hexagonal InN(112̄0)/rock-salt MgO(100) was studied in r²SCAN+rVV10, where its work per unit area to separate the interface into two free surfaces equals 0.91 J/m^2, its smallest cross-interface atomic separation equals 2.23 angstrom and its interfacial dipole energy equals 0.63 eV.